Calculated properties

Within DFT-r2SCAN, La2IrPd (P21/m) is found to have an average QTAIM atomic volume of La of 22.2 Å³, an average QTAIM atomic volume of Ir of 28.7 Å³ and an average QTAIM atomic volume of Pd of 25.9 Å³.